Simulation summary

Task: estimate the r2SCANh result for KBaZnInO4 [I-4].
Answer: calculated direct band gap 3.13 eV, calculated electronic band gap E$_g$ with SOC included 3.13 eV, ρ 5.29 g/cm3 and formation energy with respect to competing phases 99 meV per atom

Task: estimate the HSE06 result for ordered K$_{0.5}$Na$_{0.5}$GaI$_2$ [P2/m, #10].
Answer: calculated direct band gap 3.16 eV, calculated electronic band gap E$_g$ with SOC included 3.07 eV and calculated min. direct gap (incl. SOC) 3.07 eV

Task: estimate the HSE06 result for La5Mo4O16 [P1].
Answer: calculated direct band gap 1.89 eV

Q: What does r²SCAN give for NaTi2(PO4)3 [R-3c]?
A: The calculated direct band gap is 3.01 eV.

Task: estimate the HSE06 result for AmMnO$_6$Sr$_2$ [Fm-3m, #225].
Answer: calculated direct band gap 2.32 eV

Q: What does r2SCAN+rVV10 give for Cs$_2$Pb$_2$Te$_6$U [C2/m, #12]?
A: The calculated direct band gap is 0.65 eV and the calculated electronic band gap E$_g$ with SOC included is 0.49 eV.

Q: What does HSE06 give for Bi2MgMnS4Br2 [C2/m]?
A: The calculated direct band gap is 2.53 eV and the calculated electronic band gap E$_g$ with SOC included is 1.95 eV.

Q: What does HSEsol give for K2CuGa3Se6 [C2/c]?
A: The calculated direct band gap is 2.36 eV.

Task: estimate the HSE06 result for Cd3SnS2F6 [C2/m].
Answer: calculated direct band gap 3.02 eV, calculated electronic band gap E$_g$ with SOC included 3.02 eV and calculated min. direct gap (incl. SOC) 3.02 eV

Task: estimate the HSE06 result for Ce$_3$K$_3$PaS$_8$ [R-3m, #166].
Answer: calculated direct band gap 1.75 eV

Q: What does HSE06 give for CaIr2O6 [P-31m]?
A: The calculated direct band gap is 1.49 eV.

Q: What does HSE06 give for Br$_6$Fr$_2$GdLi [Fm-3m, #225]?
A: The calculated direct band gap is 5.11 eV and the calculated electronic band gap E$_g$ with SOC included is 4.87 eV.

Task: estimate the HSE06 result for CaSiF6 [#201].
Answer: calculated direct band gap 9.96 eV

Task: estimate the HSE06 result for calcium titanium phosphate (CaTi$_4$(PO$_4$)$_6$) [R-3, #148].
Answer: calculated direct band gap 4.64 eV and calculated electronic band gap E$_g$ with SOC included 4.64 eV

Task: estimate the HSE06 result for K$_2$LaSe$_4$Sm [P2/m, #10] (remark: 4f levels left out).
Answer: calculated direct band gap 2.81 eV

Q: What does HSE06 give for AsCl$_6$InK$_2$ [R3, #146]?
A: The calculated direct band gap is 1.63 eV, the calculated electronic band gap E$_g$ with SOC included is 1.46 eV and the calculated min. direct gap (incl. SOC) is 1.46 eV.